Computed values

r²SCAN+D4 run on PtO2 (platinum oxide) (space group R-3m, rhombohedral), (0001)-oriented surface finished: E_surf = 0.2 J/m2
DFT-r2SCAN run on Fe-Rh compound Fe2Rh (space group P-3m1, trigonal) finished: C_abs/V of a small sphere in water (400–700 nm) = 12 μm²/μm³, C_abs/V of a small sphere in water (700–1350 nm) = 4.3 μm²/μm³
r²SCAN+rVV10 run on CaGdCuTe3 (space group Cmcm) finished: density-of-states mass of conduction electrons = 1.2 m_0, effective density of states in the conduction band at 300 K = 3.4e+19 cm^-3, gap to the next-higher conduction band in the same spin channel = 0.41 eV, m_h = 0.64 m_0, density of states effective mass of holes = 0.79 m_0, effective valence band density of states (300 K) = 1.8e+19 cm^-3
DFT-HSE06 run on ZnMnP (zinc manganese phosphide) (space group P4/nmm, tetragonal) (remark: doubtful: it relaxed to a cell whose proportions differ from the given one's by over 8%) finished: N(E) within ~0.2 eV of E_F = 0.112 states/eV per atom, electron spin polarization in an energy window around E_F = 0.38 %, highest spin moment of any atom = 3.991 μ_B